Computed values

r²SCAN run on Pr5Sn4 [Pnma, orthorhombic] finished: total spin magnetization (SOC included, 4f moments excluded) = 0.64 μB per formula unit